r²SCAN gives Al1 Na1 P2 S6 in Fdd2, #43 an electron polaron coupling constant α of 1.89, an electron polaron binding energy of 78 meV, an electron polaron mass of 1.5 m₀ and a mean LO phonon frequency ωLO of 40 meV.
r2SCAN+rVV10 predicts that Na3AlSb2 in Ibam has an E above hull of 0.0 meV atom⁻¹, a cohesive energy (E_coh) of 2.61 eV atom⁻¹, a calculated density of 3.41 g/cc and a formation enthalpy with spin-orbit coupling of -0.491 eV atom⁻¹.
r2SCAN+rVV10 gives the (100) alpha-KNO3 surface in Pnma, #62 (remark: about 0.5 eV less on a face of like energy) a surface electron affinity χ from a semilocal functional of 3.18 eV and a semilocal ionisation potential IP = E_vac − EV of 6.63 eV.
r2SCAN+rVV10 predicts that Cl4 Ga5 La10 in I4/mcm, #140 has a net spin moment of 0.01 μB/atom.
r2SCAN+U gives manganite (MnO(OH)) an E_f of -1.69 eV atom⁻¹. In the lab, it shows a formation enthalpy of -577 kJ/mol (monoclinic, 298 K).
r²SCAN gives Ag1 Au2 Mn1 in P4/mmm, #123 a net spin moment of 1.09 μB/atom.
r²SCAN gives Ba1 Fe1 Pr2 S5 in I4/mcm, #140 a valence-band separation Ev1 − Ev2 within the VBM spin channel of 0.04 eV.
r²SCAN gives S3 Se1 Sn1 Sr3 in Cm, #8 a calculated density of 4.08 g/cc, an E_hull (compound itself excluded from the hull) of 16 meV atom⁻¹ and a cohesive energy (E_coh) of 4.45 eV atom⁻¹.